{"compound": "orthorhombic K3BrF2", "space_group": "Immm", "method": "r2SCAN+rVV10", "electron mass parallel to the b-axis [m_0]": 0.43, "electron effective mass along the a axis [m_0]": 0.49, "c-axis electron effective mass [m_0]": 0.55}